Calculated properties

We ran DFT-r2SCAN on VCrP4 in Cm and found that its maximum ρλ over the transport axes is 177 ×10⁻¹⁶ Ω m². When Sc4MgAl3 in P4/mmm is calculated with DFT-r2SCAN, the stiffness matrix element C11 is 169 GPa, the stiffness matrix element C12 is -8.3 GPa, the stiffness matrix element C13 is 63.2 GPa, the stiffness matrix element C33 is 94.9 GPa, the stiffness matrix element C44 is 90.7 GPa and the stiffness matrix element C66 is 18.2 GPa. We ran r2SCAN on a learned potential's paths on As migration by the interstitial mechanism in TaAs in I41md (path: the easiest that leads in all three directions) and found that its migration energy for three-dimensional diffusion is 1.59 eV. When CoFeTa4O12 in Cmmm (at a temperature of 600 K) is calculated with r2SCAN+U, the lattice contribution to the thermal conductivity is 3.3 W/(m·K), the isotope-pure lattice thermal conductivity (LTC) is 3.3 W/(m·K), the κ_L at 100 nm grain size is 2.8 W/(m·K), the lattice thermal diffusivity α_L is 0.98 mm²/s, the ρc_v is 3.31 MJ/(m³ K) and the mode-heat-capacity-weighted average anharmonic linewidth as a percentage of frequency is 7.4. We ran DFT-r2SCAN on ordered YRh2Ga1.5Al0.5 in P-4m2 and found that its bare conduction-electron plasma energy E_p is 4.32 eV, its lowest principal unscreened plasma frequency is 3.67 eV, its lowest-energy plasmon is 13.74 eV, its LSPR quality factor −ε′/ε″ (λ = 633 nm) is 0.24, its fraction of incident sunlight absorbed by an opaque specimen is 38 % and its visible light transmittance of a 10 nm film is 27 %. When Ca2Pt3AgAl4 in P-4m2 is calculated with DFT-r2SCAN, the imaginary part of the interband dielectric function at 3 eV is 4.8 and the imaginary part of the interband dielectric function at 5 eV is 6.3. When Y8Se in P-62m is calculated with DFT-r2SCAN, the distance between the nearest yttrium and selenium atoms is 3.00 Å and the shortest Y–Y distance is 3.40 Å. We ran RPBE on the (10-12) surface of ScHf2N3 in P-3m1 and found that its CO adsorption energy (RPBE) is -0.61 eV. When Ca3Ce2PaP6 in C2/m is calculated with DFT-r2SCAN, the unsigned on-site spin magnetic moment (Ce, w/ SOC) is 0.55 μ_B and the net spin moment with SOC is 0.97 μB per formula unit. We ran DFT-r2SCAN on ordered ZnS0.8Te0.2 in P3m1 (uniaxial [1-100] strain of -2%) and found that its elastic strain energy is 2.393 meV/atom and its uniaxial stress (+ tensile, − compressive) is -1.791 GPa. When n-type conduction in Ba3Mo2O9 in R-3c is calculated with HSE06 + SOC, the peak relaxation-time-normalized power factor at room temperature is 9.0 ×10¹⁰ W/(m K² s), the peak relaxation-time-normalized power factor at 600 K is 8.3 ×10¹⁰ W/(m K² s) and the peak relaxation-time-normalized power factor at 900 K is 8.7 ×10¹⁰ W/(m K² s). When Sm2ThS5 in Pnma (at a temperature of 600 K) is calculated with DFT-r2SCAN, the frequency ω at which the normalized cumulative κ_L reaches 50% is 36 cm-1 and the frequency ω at which the normalized cumulative κ_L reaches 90% is 105 cm-1.